DFT results

At the LDA level, Pb2SiGeC2 (P3m1) shows a DOS within ~0.4 eV of E_F of 0.251 states/eV per atom and a frequency of the highest optical mode at Γ in the computed cell of 680.6 cm^-1. According to r2SCAN, La2TiZnAs2O2 (P-4m2) has a formation energy from the elements of -2.14 eV per atom.